DFT results

Task: estimate the r2SCAN+rVV10 result for the cadmium indium selenide CdIn$_{2}$Se$_{4}$ [No. 121] (at 600 kelvin).
Answer: cubic anharmonic force as a percentage of the harmonic force at classical thermal displacements 29, four-phonon percentage of the total scattering rate of heat-carrying phonons 22 and off-diagonal contribution to lattice thermal conductivity in percent 6

Q: What does r2SCAN give for weberite Pb$_{2}$Sb$_{2}$O$_{7}$ [No. 46] (at 600 kelvin)?
A: The cubic anharmonic force as a percentage of the harmonic force at classical thermal displacements is 20, the four-phonon percentage of the total scattering rate of heat-carrying phonons is 25 and the off-diagonal contribution to lattice thermal conductivity in percent is 58.

Q: What does r2SCAN give for the samarium beryllium chromium sulfide Sm$_{3}$BeCrS$_{7}$ [No. 173] (at 300 kelvin)?
A: The cubic anharmonic force as a percentage of the harmonic force at classical thermal displacements is 17, the four-phonon percentage of the total scattering rate of heat-carrying phonons is 4 and the off-diagonal contribution to lattice thermal conductivity in percent is 9.

Q: What does r2SCAN give for the lithium molybdenum oxide Li$_{4}$MoO$_{5}$ [No. 2] (at 300 kelvin)?
A: The cubic anharmonic force as a percentage of the harmonic force at classical thermal displacements is 17, the four-phonon percentage of the total scattering rate of heat-carrying phonons is 16 and the off-diagonal contribution to lattice thermal conductivity in percent is 27.